Computed values

- Tl₂MnPdBr₆ [C2/m, No. 12]: HSE calculated least direct gap 1.97 eV, calculated band gap with spin-orbit coupling 1.93 eV
- YNiSb [F4̄3m, No. 216]: HSE calculated least direct gap 1.50 eV, calculated band gap with spin-orbit coupling 0.38 eV, calculated least direct gap with spin-orbit coupling 1.31 eV
- HgCr2Se3S [Imm2]: HSE calculated least direct gap 0.74 eV
- Hg2SiSe4 [I-4]: HSE calculated least direct gap 1.73 eV, calculated band gap with spin-orbit coupling 1.60 eV, calculated least direct gap with spin-orbit coupling 1.60 eV
- Rb₄EuBr₆ [R3̄c, No. 167]: r²SCAN+rVV10 calculated least direct gap 1.06 eV
- TlPuSn₂I₈ [P2/m, No. 10]: r²SCAN+U calculated least direct gap 1.09 eV, calculated band gap with spin-orbit coupling 1.21 eV
- Ag2CdSiTe2Se2 [C2]: GW (G0W0 from r²SCAN) calculated least direct gap 1.43 eV, quasiparticle weight at valence top 0.76, quasiparticle weight at conduction bottom 0.79, calculated band gap with spin-orbit coupling 1.31 eV, calculated least direct gap with spin-orbit coupling 1.31 eV
- ZnTeO3 [P21/c]: HSE calculated least direct gap 3.75 eV, calculated band gap with spin-orbit coupling 3.72 eV, calculated least direct gap with spin-orbit coupling 3.72 eV
- C₆H₅O₄N₃ [P2₁/c, No. 14]: HSE calculated least direct gap 2.76 eV
- Rb2Ga4O7 [P-31m]: HSE calculated least direct gap 4.74 eV, calculated band gap with spin-orbit coupling 4.73 eV
- PbLuCuSe₃ [Cmcm, No. 63]: HSE calculated least direct gap 2.14 eV, calculated band gap with spin-orbit coupling 1.49 eV, calculated least direct gap with spin-orbit coupling 1.84 eV
- Ce2MnSe4 [P21]: HSE calculated least direct gap 2.35 eV
- Ga₈O₅(BO₄)(BO₃)₃ [Cm, No. 8]: HSE calculated least direct gap 4.80 eV, calculated band gap with spin-orbit coupling 4.78 eV; vs experimental value: Ga8O5(BO4)(BO3)3 (C2/m): band gap = 4.46 eV (powder, sol-gel synthesis), band gap = 4.46 eV (powder, hydrothermal synthesis)
- KSn₂Se₄ [Cm, No. 8]: HSE calculated least direct gap 2.26 eV, calculated band gap with spin-orbit coupling 2.03 eV, calculated least direct gap with spin-orbit coupling 2.22 eV
- C₁₄H₁₀O₄ [P2/c, No. 13]: HSE calculated least direct gap 3.70 eV, calculated band gap with spin-orbit coupling 3.25 eV
- CsPaAt₆ [R3̄m, No. 166]: r²SCAN+rVV10 calculated least direct gap 0.93 eV, calculated band gap with spin-orbit coupling 0.88 eV, calculated least direct gap with spin-orbit coupling 0.88 eV
- MgScVS4 [Imma]: HSE calculated least direct gap 1.93 eV
- C₁₂H₈N₄O [Fdd2, No. 43]: HSE calculated least direct gap 4.55 eV, calculated band gap with spin-orbit coupling 4.51 eV
- Li₂CuP₂O₇ [C2/c, No. 15]: r²SCAN+U calculated least direct gap 2.71 eV
- TlReF₆ [R3̄m, No. 166]: HSE calculated least direct gap 1.97 eV
- Ac₂MgVO₆ [R3̄, No. 148]: r²SCAN+U calculated least direct gap 1.25 eV, calculated band gap with spin-orbit coupling 1.20 eV
- Ca₃N₄ [P1̄, No. 2]: HSE calculated least direct gap 1.12 eV
- NaYbS₂ [R3̄m, No. 166]: r²SCAN0 calculated least direct gap 3.95 eV
- Zn2TiO4 [P4322]: HSE calculated least direct gap 4.18 eV; vs experimental value: Zn2TiO4 (cubic inverse spinel, Fd-3m): optical gap = 3.56 eV (direct Tauc plot, phase assigned within multiphase powder, diffuse reflectance Tauc plot)
- C19H15N3O2 [P-1]: r²SCAN+rVV10 calculated least direct gap 2.12 eV
- Cs₂IrCl₆ [Fm3̄m, No. 225]: HSE calculated least direct gap 1.44 eV
- PrLuSe₃ [Cmcm, No. 63]: HSE (remark: 4f levels left out) calculated least direct gap 1.62 eV
- Rb₃SiS₃ [C2/m, No. 12]: HSE calculated least direct gap 3.95 eV, calculated band gap with spin-orbit coupling 3.71 eV
- Li₄Ca₂ThAs₄ [Immm, No. 71]: r²SCAN calculated least direct gap 0.87 eV, calculated band gap with spin-orbit coupling 0.50 eV
- Cs6AuCl5 [C2/m]: HSE calculated least direct gap 4.46 eV, calculated band gap with spin-orbit coupling 4.36 eV, calculated least direct gap with spin-orbit coupling 4.37 eV
- NH₄CH₂NS₂ [Pca2₁, No. 29]: HSE calculated least direct gap 3.74 eV, calculated band gap with spin-orbit coupling 3.70 eV
- Tl₃Ce₃TiS₈ [R3̄m, No. 166]: HSE calculated least direct gap 1.30 eV